Compound, Symmetry, System, Theory, Donor ionisation energy EC − ED calculated with DD-RSH-CAM [eV], Defect acceptor level above the VBM (DD-RSH-CAM) [eV], Deepest defect level from the nearest band edge (DD-RSH-CAM) [eV], "ΔE_form(H_i, q = +1, EF = E_VBM) from DD-RSH-CAM with a H₂(g) reservoir [eV]"
CuZn2GaTe4, I-42m, interstitial H, the study of a defect in DD-RSH-CAM (with r²SCAN's lattice and size correction), 1.22, 1.00, 1.00, 1.17